[PBEsol] tetragonal BiOBr (P4/nmm): volume of the conventional unit cell = 126.6 Å³, number of atoms in the cell = 6, volume per atom = 21.11 Å³